Simulation summary

ZnCoCm$_{2}$O$_{6}$ [R$\bar{3}$]
functional: r2SCAN+U
CBM effective mass: 2.00 m₀

As$_{2}$Pd [C2/c]
functional: DFT (PBEsol)
CBM effective mass: 0.21 m₀

K$_{2}$TbTe$_{4}$Y [P2/m]
functional: r2SCAN+rVV10
CBM effective mass: 0.49 m₀

RbSc$_{2}$Se$_{4}$Tl [P$\bar{6}$m2]
functional: GAM
CBM effective mass: 1.01 m₀

CaPbO3 [Pnma]
functional: DFT (r2SCAN)
CBM effective mass: 0.49 m₀

AlFeLa$_{2}$O$_{6}$ [I4/m]
functional: DFT (r2SCAN)
remark: not the ground state; doubtful
CBM effective mass: 2.32 m₀

Y2HfO5 [Pnma]
functional: DFT (r2SCAN)
CBM effective mass: 0.57 m₀

In$_{4}$Se$_{3}$ [Pnnm]
functional: r2SCAN+rVV10
CBM effective mass: 0.17 m₀

ZrS3 [P21/m], +4.5% shear strain between [001] and [010]
functional: SCAN+rVV10
CBM effective mass: 0.75 m₀

Eu$_{5}$O$_{12}$Ru$_{2}$ [C2/m]
functional: DFT (r2SCAN)
CBM effective mass: 32.00 m₀

PdS$_{4}$Sn [C2/m]
functional: r2SCAN+rVV10
CBM effective mass: 0.69 m₀

BiBr$_{5}$IInRb$_{2}$ [P1]
functional: DFT (PBEsol)
CBM effective mass: 0.28 m₀